DFT results

HSE06 predicts that C7H8O4 (space group P21/c) has a calculated minimum direct band gap of 6.36 eV and a calculated band-gap energy (incl. SOC) of 6.27 eV.